formula, symmetry, functional, ΔE_hull [meV/atom], atomisation energy per atom [eV/atom], theoretical density [g/cc]
C24H24CuN6O8S2, P-1, r2SCAN+rVV10, 250, 4.91, 1.86
C17H10F5FeNO, P2_1, r2SCAN+rVV10, 418, 5.18, 1.93